r2SCAN+rVV10 gives HfBi2 [I4/mcm] a shortest Bi–Bi bond length of 3.06 angstrom and a shortest Hf–Hf bond length of 3.08 angstrom.

r2SCAN+U gives CuNi2(PO4)2 [P-1] a minimum P–O interatomic distance of 1.51 angstrom, a minimum Cu–O interatomic distance of 1.91 angstrom and a minimum Ni–O interatomic distance of 2.00 angstrom.

DFT (r2SCAN) gives Sc3NbCo4 [I4/mmm] a minimum Nb–Co interatomic distance of 2.66 angstrom and a minimum Sc–Co interatomic distance of 2.66 angstrom.

r2SCAN+U predicts that LiSr2PuO6 [P2_1/c] has a minimum Pu–O interatomic distance of 1.99 angstrom, a minimum Li–O interatomic distance of 2.14 angstrom and a minimum Sr–O interatomic distance of 2.52 angstrom.

DFT (r2SCAN) gives Hf8FeCo2 [C2/m] a minimum Hf–Co interatomic distance of 2.42 angstrom and a minimum Hf–Fe interatomic distance of 2.61 angstrom.

r2SCAN+U+rVV10 gives TiCl3 [C2/c] a minimum Ti–Cl interatomic distance of 2.38 angstrom.

DFT (r2SCAN) predicts that Ra2BiIrO6 [Fm-3m] has a minimum Ir–O interatomic distance of 1.98 angstrom, a minimum Bi–O interatomic distance of 2.31 angstrom and a minimum Ra–O interatomic distance of 3.04 angstrom.

DFT (r2SCAN) gives Sr2AuIn7 [P-4m2] a shortest In–In bond length of 2.80 angstrom, a minimum Au–In interatomic distance of 2.86 angstrom and a minimum Sr–In interatomic distance of 3.61 angstrom.

DFT (r2SCAN) gives ScPd2Au [P4/mmm] a minimum Pd–Au interatomic distance of 2.82 angstrom and a minimum Sc–Pd interatomic distance of 2.82 angstrom.

r2SCAN+U predicts that RaNi2(AsO4)2 [R-3] has a minimum As–O interatomic distance of 1.66 angstrom, a minimum Ni–O interatomic distance of 2.06 angstrom and a minimum Ra–O interatomic distance of 2.95 angstrom.

DFT (r2SCAN) gives Y2FeRu5B2 [P4/mbm] a minimum Ru–B interatomic distance of 2.23 angstrom, a minimum Fe–Ru interatomic distance of 2.64 angstrom and a minimum Y–B interatomic distance of 2.70 angstrom.

r2SCAN+rVV10 gives Bi2GaSe4Cl [C2/m] a minimum Ga–Se interatomic distance of 2.53 angstrom, a minimum Bi–Se interatomic distance of 2.78 angstrom and a minimum Bi–Cl interatomic distance of 3.13 angstrom.

DFT (r2SCAN) predicts that Ag2In6Sn [C2/m] has a minimum Ag–In interatomic distance of 2.83 angstrom and a minimum In–Sn interatomic distance of 3.04 angstrom.

DFT (r2SCAN) predicts that HfPd3Zn2 [P-3m1] has a minimum Pd–Zn interatomic distance of 2.56 angstrom and a minimum Hf–Pd interatomic distance of 2.70 angstrom.

DFT (r2SCAN) gives Ti2Bi [I4/mmm] a shortest Ti–Ti bond length of 2.82 angstrom and a minimum Ti–Bi interatomic distance of 2.99 angstrom.

r2SCAN+rVV10 gives NbS2 [P6_3mc] a minimum Nb–S interatomic distance of 2.48 angstrom.

r2SCAN+rVV10 gives TlMgPO4·6H2O [Pmn21] a minimum H–O interatomic distance of 0.98 angstrom, a minimum P–O interatomic distance of 1.53 angstrom, a minimum Mg–O interatomic distance of 2.05 angstrom and a minimum Tl–O interatomic distance of 2.87 angstrom.

r2SCAN+rVV10 predicts that ordered FrBr0.75Cl0.25 [Pm-3m] has a minimum Fr–Br interatomic distance of 3.65 angstrom and a minimum Fr–Cl interatomic distance of 3.65 angstrom.

r2SCAN+rVV10 gives RbAgS [P63/mmc] a minimum Ag–S interatomic distance of 2.52 angstrom and a minimum Rb–Ag interatomic distance of 3.47 angstrom.

r2SCAN+rVV10 predicts that C12H19N5O2 [P-1] has a minimum H–N interatomic distance of 1.03 angstrom, a minimum C–H interatomic distance of 1.09 angstrom, a minimum C–O interatomic distance of 1.26 angstrom and a minimum C–N interatomic distance of 1.31 angstrom.

DFT (r2SCAN) gives Mg3ZrFe8 [R3m] a shortest Fe–Fe bond length of 2.47 angstrom, a minimum Mg–Fe interatomic distance of 2.88 angstrom and a minimum Zr–Fe interatomic distance of 2.91 angstrom.

DFT (r2SCAN) predicts that NiPt4Cu4 [I4/mmm] has a shortest Cu–Cu bond length of 2.59 angstrom and a minimum Ni–Pt interatomic distance of 2.63 angstrom.

r2SCAN+rVV10 predicts that Tl2BaPaSe4 [P2/m] has a minimum Pa–Se interatomic distance of 2.81 angstrom, a minimum Ba–Se interatomic distance of 3.19 angstrom and a minimum Tl–Se interatomic distance of 3.22 angstrom.

r2SCAN+rVV10 gives NaCu2AuCl8 [P2/m] a minimum Cu–Cl interatomic distance of 2.29 angstrom, a minimum Au–Cl interatomic distance of 2.32 angstrom and a minimum Na–Cl interatomic distance of 2.54 angstrom.